DFT results

| Formula | Symmetry | Method | Convex hull distance ΔE_hull [meV atom⁻¹] | D_calc [g/cm^3] |
|---|---|---|---|---|
| Li4Co3Mn(PO4)4 | Pm | r2SCAN+U | 2 | 3.68 |